The 189Os Mössbauer spectrum of SmOs2 (P63/mmc) was studied in r²SCAN, where its site-averaged isomer shift δ_IS referenced to a ¹⁸⁹Ir source equals -1.38 mm/s.